First-principles data

C10H12FeN6O2PdS4 (P-1) by r²SCAN+rVV10 → density-of-states mass md* for holes 2.5 m_e, effective density of states at the valence band edge at 300 K 1e+20 cm^-3, E(VB) − E(VB−1) in the spin channel of the valence-band maximum 1.30 eV
CuAu2InO6 (C2/c) by r²SCAN+rVV10 → density-of-states mass md* for holes 6.3 m_e, effective density of states at the valence band edge at 300 K 3.9e+20 cm^-3, splitting of the top two valence bands 0.00 eV
K2CaSn2S4 (C2/m) by r²SCAN+rVV10 → density-of-states mass md* for holes 1.7 m_e, effective density of states at the valence band edge at 300 K 5.8e+19 cm^-3, splitting of the top two valence bands 1.21 eV
LiH2At (Cmcm) by r²SCAN+rVV10 → density-of-states mass md* for holes 2.4 m_e, effective density of states at the valence band edge at 300 K 9.2e+19 cm^-3, splitting of the top two valence bands 0.20 eV
Ca3Cu2Br8 (C2/m) by r²SCAN+rVV10 → density-of-states mass md* for holes 20 m_e, effective density of states at the valence band edge at 300 K 2.2e+21 cm^-3, splitting of the top two valence bands 0.00 eV
γ-FeO(OH) (Cmc2_1) by r²SCAN+U+rVV10 → density-of-states mass md* for holes 5.0 m_e, effective density of states at the valence band edge at 300 K 2.8e+20 cm^-3, E(VB) − E(VB−1) in the spin channel of the valence-band maximum 0.01 eV
Ba(H2PO2)2 (Ccce) by r²SCAN+rVV10 → density-of-states mass md* for holes 3.1 m_e, effective density of states at the valence band edge at 300 K 1.4e+20 cm^-3, splitting of the top two valence bands 0.02 eV
AsTeSe2 (P1) by r²SCAN+rVV10 → density-of-states mass md* for holes 1.5 m_e, effective density of states at the valence band edge at 300 K 4.6e+19 cm^-3, splitting of the top two valence bands 0.45 eV
ZrSe2S (P2_1/m) by r²SCAN+rVV10 → density-of-states mass md* for holes 1.3 m_e, effective density of states at the valence band edge at 300 K 3.7e+19 cm^-3, splitting of the top two valence bands 0.19 eV
TlPCl3 (P-1) by r²SCAN+rVV10 → density-of-states mass md* for holes 1.5 m_e, effective density of states at the valence band edge at 300 K 4.5e+19 cm^-3, splitting of the top two valence bands 0.36 eV
CaSnI4 (C2/m) by r²SCAN+rVV10 → density-of-states mass md* for holes 0.77 m_e, effective density of states at the valence band edge at 300 K 1.7e+19 cm^-3, splitting of the top two valence bands 1.07 eV
SiS (Cmc2_1) by r²SCAN+rVV10 → density-of-states mass md* for holes 1.0 m_e, effective density of states at the valence band edge at 300 K 2.5e+19 cm^-3, splitting of the top two valence bands 1.95 eV